Simulation summary

orthorhombic Cu2 Sn5 Yb4 (Pmmn, orthorhombic) by r²SCAN → EFG V_zz (Cu) 1.69 ×10²¹ V/m², η_Q(Cu) 0.68, absolute value of eQV_zz/h at the copper nucleus 8.98 MHz, frequency of the uppermost Cu NQR line 4.82 MHz
Rb2CoAgH6 (P-3m1) by r²SCAN → EFG V_zz (Rb) 5.29 ×10²¹ V/m², η_Q(Rb) 0.00, absolute value of eQV_zz/h at the rubidium nucleus 17.1 MHz, frequency of the uppermost Rb NQR line 8.54 MHz, EFG V_zz (Co) 1.53 ×10²¹ V/m², η_Q(Co) 0.00
Ag8Zn2Sn (C2/m) by r²SCAN → EFG V_zz (Zn) 5.44 ×10²¹ V/m², η_Q(Zn) 0.34, absolute value of eQV_zz/h at the zinc nucleus 16.1 MHz, frequency of the uppermost Zn NQR line 4.71 MHz, EFG V_zz (Sn) 8.60 ×10²¹ V/m², η_Q(Sn) 0.12
orthorhombic Co7 Hf2 (Fmmm, orthorhombic) by r²SCAN → EFG V_zz (Hf) 9.61 ×10²¹ V/m², η_Q(Hf) 0.50, absolute value of eQV_zz/h at the hafnium nucleus 783 MHz, frequency of the uppermost Hf NQR line 163 MHz
tetragonal Ag1 Al3 Au4 Y2 (P-4m2, tetragonal) by r²SCAN → EFG V_zz (Y) 3.55 ×10²¹ V/m², η_Q(Y) 0.04, EFG V_zz (Ag) -1.72 ×10²¹ V/m², η_Q(Ag) 0.00
orthorhombic Ga1 Ir1 Mg1 Pd1 (Pmmm, orthorhombic) by r²SCAN → EFG V_zz (Mg) 1.19 ×10²¹ V/m², η_Q(Mg) 0.02, absolute value of eQV_zz/h at the magnesium nucleus 5.72 MHz, frequency of the uppermost Mg NQR line 1.72 MHz, EFG V_zz (Pd) 4.52 ×10²¹ V/m², η_Q(Pd) 0.63
triclinic K7 Na1 O6 Zn2 (P-1, triclinic) by r²SCAN → EFG V_zz (Na) 1.31 ×10²¹ V/m², η_Q(Na) 0.01, absolute value of eQV_zz/h at the sodium nucleus 3.29 MHz, frequency of the uppermost Na NQR line 1.65 MHz
orthorhombic In3 Sr2 Zn1 (Pmm2, orthorhombic) by r²SCAN → EFG V_zz (Zn) 7.95 ×10²¹ V/m², η_Q(Zn) 0.05, absolute value of eQV_zz/h at the zinc nucleus 23.5 MHz, frequency of the uppermost Zn NQR line 7.03 MHz